Computed values

formula & symmetry & system & theory & adsorption energy of NH3 on a metal or metalloid ion [eV] \\
\hline
MnTi3O8 & P2/m & (001) surface, on: cation & r2SCAN+U & -1.25 \\